Calculated properties

AlAs₂In₃P₂ in P3m1 by MS0 → volume of the conventional unit cell 206.1 Å³, number of atoms in the cell 8, volume per atom 25.77 Å³
rock-salt SbSn by DFT (LDA) → conventional cell volume 220.8 Å³, number of atoms in the cell 8
CuFeMnTe₄Tl₂ in P4₂22 by r2SCAN+rVV10 → cell volume V (18 atoms) 509.2 Å³, volume per atom 28.29 Å³
MgSO4 in Pnma by DFT-PBEsol → unit-cell volume 272.9 Å³, number of atoms in the cell 24
HfNbO₆Sr₂ in P4/mmm by DFT-r2SCAN → unit cell volume (10 atoms) 135.7 Å³
O₈SiSrV₂ in P3̄m1 by DFT-PBEsol → cell volume (12 atoms) 159.6 Å³, volume per atom 13.30 Å³
AgCl₆Cu₂ in P1̄ by r2SCAN+rVV10 → unit-cell volume 197.9 Å³, number of atoms in the cell 9
Cd₄MnS₅ in R3m by DFT-r2SCAN → volume of the conventional unit cell (hexagonal axes, 30 atoms) 738.3 Å³, volume per atom 24.61 Å³
GePd₄Y in Pmma by DFT-r2SCAN → unit-cell volume (12 atoms) 207.0 Å³
CeSe₃Tb in R3c by DFT-r2SCAN → unit-cell volume (hexagonal axes) 921.9 Å³, number of atoms in the cell 30
IrY in Cmcm by r2SCAN+rVV10 → cell volume V (8 atoms) 171.0 Å³, volume per atom 21.38 Å³
CuLaO₆Re₂ in R32 by DFT-HSE06 → unit cell volume (hexagonal axes, 30 atoms) 353.4 Å³, volume per atom 11.78 Å³